First-principles data

MgAgZn2 [I-4m2] by DFT (r2SCAN) → E_above_hull 78 meV/atom, cohesive energy 1.95 eV per atom, N(E_F) 0.22 per eV per atom, bare Sommerfeld coefficient 2.08 mJ/(mol K²), volumetric mass density 6.80 g cm⁻³